Simulation summary

CoNb$_4$Si (P4/mcc), (100) surface plane, terminated by a half layer of Si over Nb by r²SCAN → direction-averaged surface stress (tensile positive) 3.0 N/m
Ag$_2$MgSrZn$_2$ (P$\bar{3}$m1) by r²SCAN → principal component of the electric field gradient at the strontium site -3.25 ×10²¹ V/m², strontium electric field gradient (EFG) asymmetry parameter 0.00, absolute value of eQV_zz/h at the strontium nucleus 24.0 MHz, highest NQR transition frequency for Sr 3.99 MHz, principal component of the electric field gradient at the magnesium site 0.75 ×10²¹ V/m², magnesium electric field gradient (EFG) asymmetry parameter 0.00
Na$_2$SSe$_2$Zr (C2/m) by r²SCAN → energy above the convex hull 4 meV atom⁻¹, energy of cohesion 4.24 eV per atom, calculated density 3.95 g/cm^3
CaO$_{11}$Ti$_5$ (Pnma), conduction-band electrons by HSE06 → thermopower S with 1e+18 carriers/cm³ at 300 K -670 uV/K, thermopower S with 1e+19 carriers/cm³ at 300 K -472 uV/K, thermopower S with 1e+20 carriers/cm³ at 300 K -276 uV/K, thermopower S with 1e+21 carriers/cm³ at 300 K -102 uV/K
rhombohedral AgBiSe2 (R-3m), holes by HSE06 + spin-orbit coupling → thermopower S with 1e+18 carriers/cm³ at 600 K 293 uV/K, thermopower S with 1e+19 carriers/cm³ at 600 K 458 uV/K, thermopower S with 1e+20 carriers/cm³ at 600 K 281 uV/K, thermopower S with 1e+21 carriers/cm³ at 600 K 114 uV/K
CsIO$_6$Ti (P312), ε$_{biax}$ = -3% in the (0001) plane by r²SCAN+D3(BJ) → static relative permittivity 9
BaAl2Te4 (P4/nbm), I on Te's site, in the growth that favours it most by r²SCAN+rVV10 with HSE06 band edges (remark: further charges may be stable) → defect formation energy of the +1 charge state for E$_F$ at the valence band edge -0.56 eV, defect formation energy of the -1 charge state for E$_F$ at the valence band edge 4.13 eV
PbSe$_4$Tl$_2$U (P2/m) by r²SCAN+rVV10 → minimum U–Se interatomic distance 2.80 Å, minimum Pb–Se interatomic distance 3.04 Å, minimum Tl–Se interatomic distance 3.20 Å